DFT results

When a titanium–oxygen divacancy in anatase titanium dioxide in I4_1/amd is calculated with hybrid DFT (HSE06) (remark: the host may rearrange around v_O–v_Ti(+2); a lower state of v_O–v_Ti(+2) may be missing; the host may rearrange around v_Ti(0)), the binding energy (positive if they attract) (v_O(+2) + v_Ti(0) → v_O–v_Ti(+2)) is 0.25 eV.